DFT results

compound, symmetry, functional, bulk elastic modulus [GPa]
orthorhombic Nb3W6Ta2Mo, Immm, r2SCAN meta-GGA, 259